r2SCAN+rVV10 predicts that lautite (CuAsS) (#62) has a conventional cell volume (Z = 4) of 228.1 Å³.
r2SCAN+rVV10 predicts that CuAuAl2Te4 (Pmn21) has a conventional cell volume (Z = 2) of 451.5 Å³.
MACE-MPA-0 (machine-learned potential) predicts that germania (GeO₂) (#20) has a unit-cell volume of 414.9 Å³ and a number of atoms in the cell of 24.
DFT-r2SCAN predicts that Rh₁₅TiY₁₆ (#225) has a unit cell volume (128 atoms) of 2580 Å³.
DFT-PBEsol predicts that cubic scandium fluoride has a cell volume of 65.27 Å³, a number of atoms in the cell of 4 and a volume per atom of 16.32 Å³.
DFT-HSE06 gives CdZn₃Mn₃Sc₂ (#8) (remark: doubtful: the cell isn't fully relaxed) a cell volume V (Z = 2) of 273.7 Å³ and a volume per atom of 15.21 Å³.
DFT-HSE06 predicts that RuLiSi₂O₆ (#146) has a conventional cell volume (hexagonal axes) of 252.3 Å³ and a number of formula units Z of 3.
DFT-PBEsol predicts that ZrTi3Pt4In2Sb2 (C2) has a cell volume V of 478.0 Å³, a number of formula units Z of 2 and a volume per atom of 19.92 Å³.
DFT-r2SCAN gives LuTa4Re3Os2 (R-3m) a unit-cell volume (hexagonal axes, Z = 3) of 494.1 Å³.
DFT-r2SCAN predicts that SnPtCoMn (#129) has a unit cell volume of 120.1 Å³ and a number of formula units Z of 2.
DFT-PBE gives ZnB12O14(OH)10 (P21/c) a unit-cell volume (Z = 2) of 876.1 Å³.
r2SCAN+D3(BJ) predicts that CaAl2C2 (P-3m1) has a conventional cell volume of 64.21 Å³ and a number of atoms in the cell of 5.